DFT results

compound & symmetry & functional & remark & B/G ratio & longitudinal wave velocity [km s⁻¹] & shear-wave speed cs [km s⁻¹] & Debye velocity [km s⁻¹] & T_Debye [K] & minimum phonon thermal conductivity [W/m-K] \\
\hline
Ni9Cu2Ga & P4/mmm & r²SCAN & metallic, and in good metals electrons carry most of the heat & 2.44 & 5.84 & 3.01 & 3.37 & 453 & 1.3 \\